Simulation summary

NaNiPaSe$_3$ (Cmcm) by DFT (r2SCAN) => nearest neighbours (Ni–Se) 2.38 Å, nearest neighbours (Pa–Se) 2.80 Å, nearest neighbours (Na–Se) 3.07 Å
KBeCrO$_3$ (P2$_1$/m) by r²SCAN+U => nearest neighbours (Be–O) 1.57 Å, nearest neighbours (Cr–O) 1.95 Å, nearest neighbours (K–O) 2.66 Å
manganese monouranate (Cmmm) by r²SCAN+U => nearest neighbours (U–O) 1.95 Å, nearest neighbours (Mn–O) 2.08 Å
C$_{15}$H$_{13}$N$_3$O$_2$S (P-1) by r²SCAN+rVV10 => nearest neighbours (H–N) 1.01 Å, nearest neighbours (C–H) 1.08 Å, nearest neighbours (N–N) 1.27 Å, nearest neighbours (C–N) 1.34 Å, nearest neighbours (C–C) 1.38 Å, nearest neighbours (O–S) 1.44 Å
Zr$_2$NbPd$_9$ (P4/mmm) by DFT (r2SCAN) => nearest neighbours (Nb–Pd) 2.80 Å, nearest neighbours (Pd–Pd) 2.80 Å, nearest neighbours (Zr–Pd) 2.82 Å
niobium(V) bromide (P-1) by r²SCAN+rVV10 => nearest neighbours (Nb–Br) 2.42 Å
Cs$_2$PuTa$_3$O$_{12}$ (R-3m) by r²SCAN+U => nearest neighbours (Ta–O) 1.96 Å, nearest neighbours (Pu–O) 2.00 Å, nearest neighbours (Cs–O) 3.24 Å
DyAsTe (Pnma) by DFT (r2SCAN) => nearest neighbours (As–As) 2.61 Å, nearest neighbours (Dy–As) 2.99 Å, nearest neighbours (Dy–Te) 3.11 Å